formula & symmetry & theory & result \\
\hline
Pr2WC2 & P42/mnm & r2SCAN & cell volume V 358.8 Å³; number of formula units Z 4 \\
Li2CaNiO3 & R3m & r2SCAN & unit cell volume (hexagonal axes, 21 atoms) 205.2 Å³; volume per atom 9.770 Å³ \\
NiPdSi & P4/nmm & PBEsol & volume of the conventional unit cell (Z = 2) 74.54 Å³ \\
CsVCl$_6$ & R-3m & SevenNet-0 (machine-learned potential) & volume of the conventional unit cell (hexagonal axes) 765.2 Å³; number of atoms in the cell 24 \\
Ba$_2$CuAg & R3m & r2SCAN+rVV10 & cell volume (hexagonal axes) 454.7 Å³; number of atoms in the cell 12 \\
BaLuB$_2$O$_6$ & R-3 & SevenNet-0 (machine-learned potential) & volume of the unit cell (hexagonal axes, Z = 3) 428.9 Å³ \\
ZrNb3 & Fm-3m & PBEsol & unit cell volume 294.5 Å³; number of atoms in the cell 16 \\
LaPdPtGa & P-3m1 & r2SCAN & conventional cell volume (Z = 2) 165.7 Å³ \\
SrCuSn & P63/mmc & HSE03 & unit cell volume 166.4 Å³; number of atoms in the cell 6 \\
Li2IrGa & F-43m & HSE06 & unit-cell volume (16 atoms) 209.6 Å³ \\
FeCoCl$_3$I & P1 & PBEsol & conventional cell volume 171.6 Å³; number of atoms in the cell 6 \\
ZrTaSi$_2$ & Pmc2$_1$ & PBEsol & unit cell volume (8 atoms) 128.4 Å³ \\
MoP2S2 & P63/mmc & r2SCAN+rVV10 & conventional cell volume (Z = 2) 191.9 Å³; volume per atom 19.19 Å³ \\
Ge$_5$C & P3m1 & PBEsol & unit cell volume 115.4 Å³; number of atoms in the cell 6 \\
B19 MoIr & - & r2SCAN & unit cell volume 58.92 Å³; number of formula units Z 2; volume per atom 14.73 Å³ \\
SrRe$_2$O$_8$ (strontium perrhenate) & P-3m1 & r2SCAN & conventional cell volume 192.5 Å³; number of atoms in the cell 11 \\